First-principles data

Formula, Symmetry, Theory, Formation energy [eV per atom]
YNi(SO4)(OH)3, Pnma, r2SCAN+U, -1.93